Calculations on Pd2InGa (P21) with r²SCAN yield a principal EFG component Vzz at the In site of -8.73 ×10²¹ V/m², an electric field gradient asymmetry η at the indium nucleus of 0.23, an In quadrupolar coupling magnitude of 163 MHz, a highest ν_NQR(In) of 27.0 MHz, a principal EFG component Vzz at the Ga site of -6.86 ×10²¹ V/m² and an electric field gradient asymmetry η at the gallium nucleus of 0.09.
Calculations on Y3Ga3AlGe2 (P-62m) with r²SCAN yield a principal EFG component Vzz at the Y site of 4.24 ×10²¹ V/m², an electric field gradient asymmetry η at the yttrium nucleus of 0.34, a principal EFG component Vzz at the Ga site of -3.93 ×10²¹ V/m², an electric field gradient asymmetry η at the gallium nucleus of 0.03, a Ga quadrupolar coupling magnitude of 16.3 MHz and a highest ν_NQR(Ga) of 8.14 MHz.
With r²SCAN, we obtain for PbNbS2 (P63/mmc, No. 194) a principal EFG component Vzz at the S site of 0.79 ×10²¹ V/m², an electric field gradient asymmetry η at the sulfur nucleus of 0.00, a S quadrupolar coupling magnitude of 1.33 MHz and a highest ν_NQR(S) of 0.664 MHz.
Calculations on Zn15Ga (P-6m2, No. 187) with r²SCAN yield a principal EFG component Vzz at the Ga site of 8.33 ×10²¹ V/m², an electric field gradient asymmetry η at the gallium nucleus of 0.00, a Ga quadrupolar coupling magnitude of 34.4 MHz and a highest ν_NQR(Ga) of 17.2 MHz.
Calculations on ScFe5Ga7 (Imm2, No. 44) with r²SCAN yield a principal EFG component Vzz at the Sc site of 1.46 ×10²¹ V/m², an electric field gradient asymmetry η at the scandium nucleus of 0.43, a Sc quadrupolar coupling magnitude of 7.77 MHz and a highest ν_NQR(Sc) of 1.63 MHz.
Calculations on RbTlNiCl6 (P312, No. 149) with r2SCAN+U+rVV10 yield a principal EFG component Vzz at the Rb site of -3.38 ×10²¹ V/m², an electric field gradient asymmetry η at the rubidium nucleus of 0.00, a Rb quadrupolar coupling magnitude of 10.9 MHz, a highest ν_NQR(Rb) of 5.46 MHz, a principal EFG component Vzz at the Tl site of 3.54 ×10²¹ V/m² and an electric field gradient asymmetry η at the thallium nucleus of 0.00.
Calculations on FeCuZn (I4mm, No. 107) with r²SCAN yield a principal EFG component Vzz at the Fe site of 6.06 ×10²¹ V/m², an electric field gradient asymmetry η at the iron nucleus of 0.00, a principal EFG component Vzz at the Cu site of 0.39 ×10²¹ V/m², an electric field gradient asymmetry η at the copper nucleus of 0.00, a Cu quadrupolar coupling magnitude of 2.05 MHz and a highest ν_NQR(Cu) of 1.03 MHz.
Calculations on Sc5Pt2Sb (I4/mcm) with r²SCAN yield a principal EFG component Vzz at the Sb site of 1.78 ×10²¹ V/m², an electric field gradient asymmetry η at the antimony nucleus of 0.00, a Sb quadrupolar coupling magnitude of 23.4 MHz and a highest ν_NQR(Sb) of 7.01 MHz.
Calculations on ordered Zr0.5Ti2.5Nb (Fmm2, No. 42) with r²SCAN yield a principal EFG component Vzz at the Zr site of -6.40 ×10²¹ V/m², an electric field gradient asymmetry η at the zirconium nucleus of 0.74, a Zr quadrupolar coupling magnitude of 27.3 MHz, a highest ν_NQR(Zr) of 7.52 MHz, a principal EFG component Vzz at the Nb site of 6.02 ×10²¹ V/m² and an electric field gradient asymmetry η at the niobium nucleus of 0.15.
With r²SCAN, we obtain for Ba4Pt3Ge (Pmm2, No. 25) a principal EFG component Vzz at the Ge site of 1.96 ×10²¹ V/m², a Ge quadrupolar coupling magnitude of 9.27 MHz and a highest ν_NQR(Ge) of 1.51 MHz.
With r²SCAN, we obtain for Y2Ru2Ga2C (C2/m, No. 12) a principal EFG component Vzz at the Ga site of 5.77 ×10²¹ V/m², an electric field gradient asymmetry η at the gallium nucleus of 0.93, a Ga quadrupolar coupling magnitude of 23.9 MHz, a highest ν_NQR(Ga) of 13.5 MHz, a principal EFG component Vzz at the C site of -3.24 ×10²¹ V/m² and an electric field gradient asymmetry η at the carbon nucleus of 0.43.
With r²SCAN, we obtain for Y3Mg3Pt2Cu (P-62m, No. 189) a principal EFG component Vzz at the Y site of 4.83 ×10²¹ V/m², an electric field gradient asymmetry η at the yttrium nucleus of 0.47, a principal EFG component Vzz at the Mg site of -0.33 ×10²¹ V/m², an electric field gradient asymmetry η at the magnesium nucleus of 0.37, a Mg quadrupolar coupling magnitude of 1.59 MHz and a highest ν_NQR(Mg) of 0.464 MHz.